Calculated properties

crystal  space group  theory  remark  magnetic moment [μB per formula unit]
orthorhombic Al4TaTi  F222  DFT (PBE)  -  0.41
Ho3Er2Se6  C2/m  r²SCAN+rVV10  4f moments left out  0.00